{"compound": "PtTe2", "space_group": "#12", "method": "PBE+D3(BJ)", "conventional cell volume (Z = 2) [Å³]": 144.7}
{"compound": "BaCu2Te2", "space_group": "#62", "method": "r²SCAN+rVV10", "conventional cell volume [Å³]": 509.2, "number of atoms in the cell": 20}
{"compound": "PdMnSb", "space_group": "I-4m2", "method": "PBE", "remark": "not the ground state", "conventional cell volume [Å³]": 121.3, "number of formula units Z": 2, "volume per atom [Å³]": 20.21}
{"compound": "Ga2In2PSb3", "space_group": "#156", "method": "PBEsol", "conventional cell volume [Å³]": 233.6, "number of formula units Z": 1, "volume per atom [Å³]": 29.19}